DFT results

C12H16K2N12O16Zn [C2/m, monoclinic]
functional: DFT (r2SCAN)
Eg (r2SCAN, no SOC): 4.98 eV

BiMgTaO5 [P21/c]
functional: DFT (r2SCAN)
Eg (r2SCAN, no SOC): 4.10 eV

Ag9AlS6 [P1, triclinic]
functional: DFT (r2SCAN)
Eg (r2SCAN, no SOC): 0.47 eV

KCdScBr6 [P-31c, trigonal]
functional: DFT (r2SCAN)
Eg (r2SCAN, no SOC): 3.40 eV